First-principles data

BaYPd2P2 (space group P-3m1) by vdW-DF3-opt2 -> volume of the conventional unit cell 127.5 Å³, number of formula units Z 1
tetragonal Li5Sc4ZrIr4AlSn5 (space group I-4, tetragonal) by r2SCANh -> volume of the conventional unit cell (Z = 2) 681.2 Å³
triclinic La2SbO5 (space group P-1, triclinic) by r2SCAN+rVV10 -> volume of the conventional unit cell 463.0 Å³, number of formula units Z 4, volume per atom 14.47 Å³
Ga2Al2N3As (space group Pm) by DFT (LDA) -> volume of the conventional unit cell 103.9 Å³, number of formula units Z 1
Cd3Sn (space group Pm-3m) by MS-B86bl -> volume of the conventional unit cell (Z = 1) 93.61 Å³
tetragonal MoWIr4In2 (space group P4/mmm, tetragonal) by DFT (PBEsol) -> volume of the conventional unit cell (8 atoms) 124.9 Å³, volume per atom 15.61 Å³
cubic CsK2Sb by r2SCAN+rVV10 -> volume of the conventional unit cell 624.3 Å³, number of formula units Z 4
TiP-type ZrP by DFT (r2SCAN) -> volume of the conventional unit cell 149.8 Å³, number of atoms in the cell 8
tetragonal LaNiRuSn2 (space group I-4m2, tetragonal) by DFT (r2SCAN) -> volume of the conventional unit cell (Z = 2) 216.0 Å³
triclinic C20H20N4O6S2 (space group P-1, triclinic) by r2SCAN+rVV10 -> volume of the conventional unit cell 477.4 Å³, number of formula units Z 1, volume per atom 9.180 Å³
monoclinic Sr2Li2TiSe5 (space group C2/m, monoclinic) by DFT (r2SCAN) -> volume of the conventional unit cell 477.3 Å³, number of atoms in the cell 20
cubic MgZrPd2 (space group Fm-3m, cubic) by r2SCAN+D3(BJ)-ATM -> volume of the conventional unit cell (16 atoms) 274.3 Å³
trigonal Tl3V5O14 (space group P31m, trigonal) by DFT (r2SCAN) -> volume of the conventional unit cell (22 atoms) 338.6 Å³
trigonal BaSr2MgGe2O8 (space group P-3m1, trigonal) by DFT (PBE) -> volume of the conventional unit cell 201.2 Å³, number of formula units Z 1, volume per atom 14.37 Å³
rhombohedral K2LiSb (space group R3m, rhombohedral) by PET-OMat-S (machine-learned potential) -> volume of the conventional unit cell (hexagonal axes) 425.7 Å³, number of formula units Z 3
monoclinic SnSi3O8 (space group C2/m, monoclinic) by DFT (PBEsol) -> volume of the conventional unit cell (24 atoms) 212.3 Å³